Hf3Te2 in I4/mmm
functional: rVV10
conventional cell volume (10 atoms): 256.5 Å³

FeTiO3 (ferrous titanate) in Cc
functional: r²SCAN+U
conventional cell volume: 210.6 Å³
number of formula units Z: 4
volume per atom: 10.53 Å³

2H-silicon carbide
functional: PBEsol
conventional cell volume (Z = 2): 41.58 Å³

ferroelectric orthorhombic hafnia
functional: r²SCAN
conventional cell volume: 133.6 Å³
number of formula units Z: 4
volume per atom: 11.13 Å³